crystal	symmetry	system	functional	remark	result
Sc3Fe4Ge4	Immm	-	r²SCAN	-	principal EFG component Vzz at the Fe site -4.73 ×10²¹ V/m²; iron electric field gradient (EFG) asymmetry parameter 0.60
CsNa5Se3	No. 63	-	r2SCAN+rVV10	-	energy above the hull (EAH) 38 meV atom⁻¹; cohesive energy (E_coh) 2.86 eV per atom; volumetric mass density 3.26 g/cm³
Al2GeSe	I-42d	-	HSE06	-	computed Eg^dir 2.01 eV; volumetric mass density 3.59 g/cm³; energy above the lowest-energy combination of other phases 13 meV atom⁻¹
Ba2IrPtN	No. 123	-	r2SCAN+rVV10	-	real part of the dielectric constant at a wavelength of 633 nm 3.1; dielectric loss factor ε″ at 633 nm wavelength 13
La6Ge2PTe3	C2/m	-	r2SCAN+rVV10	-	band center ε_5p − EF of occupied Te states -3.40 eV
Al3Te4	R-3m	-	r2SCAN+rVV10	-	number of electrons in occupied 3p states per Al atom 1.9; number of electrons in occupied 5s states per Te atom 1.7; band center ε_5s − EF of occupied Te states -11.67 eV; number of electrons in occupied 5p states per Te atom 4.3; band center ε_5p − EF of occupied Te states -3.35 eV
Hf5MnCo4	No. 123	-	r²SCAN	-	average QTAIM atomic volume of Hf 14.1 Å3; average QTAIM atomic volume of Mn 17.0 Å3; average QTAIM atomic volume of Co 17.6 Å3
Nb2O2IBr3	No. 1	uniaxial strain ∥ [010]: +3%, transverse dimensions constant	r2SCAN+D3(BJ)	-	average nearest-neighbor distance ⟨dNN⟩ 2.261 Å; shortest O–neighbor distance in the first coordination shell 1.821 Å; distance from O to its farthest first-shell neighbor 2.062 Å
PdAu2Zn2	No. 166	(0001) in-plane biaxial strain of -1.5%, no out-of-plane cell relaxation	PBEsol	-	minimum optical phonon frequency ω_min at the Γ point (imaginary modes negative) 104.4 cm-1
Ta5S8	No. 149	-	r2SCAN+rVV10	-	electronic DOS at the Fermi energy 0.25 per eV per atom
2H-MoS2	P63/mmc	Ru on Mo's site	r2SCAN+rVV10 with HSE06 band edges	-	ZPL position for electron capture by a center of charge +1 0.93 eV; relaxation energy for electron capture in charge state +1 0.15 eV; mean phonon energy ħω for electron capture at q = +1 24 meV; S (Huang–Rhys, lower bound) for e⁻ capture at q = +1 6.1; classical ΔEb for nonradiative electron capture at charge +1 1.05 eV; peak photon energy emitted if electron capture by the +1 charge state is radiative 0.78 eV
Ca6GaN5	No. 193	electron transport	r2SCAN with spin–orbit coupling	The undoped crystal's own electrons and holes change the coefficient by 10 μV/K or more up to 10¹⁸ per cm³ at 900 K, and the second set's often at heavier doping and lower temperature too. Those values hang on the gap, and on giving electrons and holes the same relaxation time. r2SCAN usually makes a gap too narrow	Seebeck coefficient at 600 K and a carrier concentration of 1e+18 cm⁻³ -465 μV/K; Seebeck coefficient at 600 K and a carrier concentration of 1e+19 cm⁻³ -271 μV/K; Seebeck coefficient at 600 K and a carrier concentration of 1e+20 cm⁻³ -110 μV/K